Calculated properties

Ni(111) on Ga2O3(0001) (corundum structure) was studied in r2SCAN+rVV10, where its metal–substrate distance equals 2.00 Å.